Simulation summary

B2 CaCd
functional: PET-MAD-S 1.6 (machine-learned potential)
unit cell volume: 55.33 Å³
number of formula units Z: 1

Ga2InAsSb2 (space group I-4m2)
functional: MACE-MPA-0 (machine-learned potential)
conventional cell volume: 289.2 Å³
number of formula units Z: 2